Calculated properties

* BaF2(111) deposited on cubic NbN(100): r²SCAN+rVV10 (remark: an idealized interface; this method failed its lab check) inverse interface capacitance with relaxed ions -0.6 m²/F, added equivalent oxide thickness with relaxed ions -0.2 Å